First-principles data

Q: What does r2SCAN+rVV10 give for Ta2CSe2 [R-3m]?
A: The resistivity–mean free path product along the worst axis is 254 ×10⁻¹⁶ Ω m².

Q: What does r2SCAN meta-GGA give for Ni6MnGe [P4/mmm]?
A: The resistivity–mean free path product along the worst axis is 11.2 ×10⁻¹⁶ Ω m² and the spin polarization P of the electric current is 48 %.

Task: estimate the r2SCAN meta-GGA result for Ca5PdGa2 [I4/mcm].
Answer: resistivity–mean free path product along the worst axis 30.8 ×10⁻¹⁶ Ω m²

Q: What does r2SCAN meta-GGA give for SnGa4In [P6/mmm]?
A: The resistivity–mean free path product along the worst axis is 12.5 ×10⁻¹⁶ Ω m².

Q: What does r2SCAN meta-GGA give for Sn3Ni2Mg3 [Cmcm]?
A: The resistivity–mean free path product along the worst axis is 19.5 ×10⁻¹⁶ Ω m².

Task: estimate the r2SCAN meta-GGA result for IrMnTi2 [P4/mmm].
Answer: resistivity–mean free path product along the worst axis 25.0 ×10⁻¹⁶ Ω m²

Task: estimate the r2SCAN meta-GGA result for CuLa2Ge3 [Fmmm].
Answer: resistivity–mean free path product along the worst axis 37.1 ×10⁻¹⁶ Ω m²

Q: What does r2SCAN meta-GGA give for InPtRhLa [P-3m1]?
A: The resistivity–mean free path product along the worst axis is 22.4 ×10⁻¹⁶ Ω m².

Q: What does r2SCAN meta-GGA give for GaPtMgCa [Cmc21]?
A: The resistivity–mean free path product along the worst axis is 50.4 ×10⁻¹⁶ Ω m².

Task: estimate the r2SCAN meta-GGA result for CoYSi2 [Cmcm].
Answer: resistivity–mean free path product along the worst axis 33.3 ×10⁻¹⁶ Ω m²

Task: estimate the r2SCAN meta-GGA result for CuTa2 [I4/mcm].
Answer: resistivity–mean free path product along the worst axis 15.3 ×10⁻¹⁶ Ω m²

Task: estimate the r2SCAN meta-GGA result for Co6ZrHf5 [Immm].
Answer: resistivity–mean free path product along the worst axis 15.5 ×10⁻¹⁶ Ω m² and spin polarization P of the electric current 53 %